We ran DFT-PBEsol on ordered GdAs0.2Sb0.8 [I4/mmm] (keeping the Y5AsSb4 lattice) and found that its density of states within about 0.2 eV of the Fermi level is 0.146 states/eV per atom, its spin polarisation near the Fermi level is 17.19 % and its largest spin moment on one atom is 6.794 μB.